{"formula": "MgZn₃Se₄", "sg": "No. 215", "xc": "HSE06", "calculated E_gap [eV]": 2.6}
{"formula": "Ti8LiPtCu2", "sg": "C2/m", "xc": "r2SCAN", "ρ_calc [g/cm3]": 6.330, "average distance from each atom to its closest neighbor [Å]": 2.706, "unit-cell parameter a [Å]": 8.417, "b [Å]": 8.432, "cell parameter along the c axis [Å]": 5.663, "conventional unit-cell parameter β [degrees]": 111.7}